DFT results

* orthorhombic osmium diboride: r2SCAN0 cell volume 53.94 Å³, number of formula units Z 2
* MoTa2 in P4/mmm: optB88-vdW cell volume 103.5 Å³, number of atoms in the cell 6
* Y2CaTe3 in C2/m: r2SCAN+rVV10 cell volume 711.1 Å³, number of atoms in the cell 24
* WC-type osmium monoboride: optB88-vdW cell volume (2 atoms) 21.17 Å³
* Hg3Dy2 in I4/mmm: DFT (r2SCAN) cell volume (Z = 2) 243.4 Å³, volume per atom 24.34 Å³
* Al2CoTa3C in Fd-3m: DFT (r2SCAN) cell volume 1536 Å³, number of formula units Z 16
* SnSe3 in P4/nmm: PET-OMat-S (machine-learned potential) cell volume 208.6 Å³, number of atoms in the cell 8
* WZ aluminum arsenide: DFT (PBE) cell volume (Z = 2) 94.16 Å³, volume per atom 23.54 Å³
* ZnCr3C in R-3m: DFT (r2SCAN) cell volume (hexagonal axes, 15 atoms) 187.3 Å³
* Pd2GdS in Cmcm: DFT (r2SCAN) cell volume 302.7 Å³, number of formula units Z 4, volume per atom 18.92 Å³
* Ga3AsSb2 in P3m1: DFT (PBEsol) cell volume 159.5 Å³, number of formula units Z 1
* Sc2ZrTl2B4 in P-3m1: DFT (r2SCAN) cell volume (Z = 1) 132.5 Å³